Simulation summary

Task: estimate the r2SCAN result for Sn2Si2O7 (P-1).
Answer: bulk modulus (K) 101 GPa